First-principles data

Compound	Space group	Functional	Bulk resistivity times mean free path along the axis where the product is largest [×10⁻¹⁶ Ω m²]
AuCa4Pt2	#166	r2SCAN meta-GGA	26.8
ScZr2	#191	r2SCAN meta-GGA	13.7